rhombohedral Zr2In2N in R-3m, rhombohedral was studied in PET-MAD-S 1.6 (machine-learned potential), where its cell volume (hexagonal axes, 15 atoms) equals 288.3 Å³ and its volume per atom equals 19.22 Å³.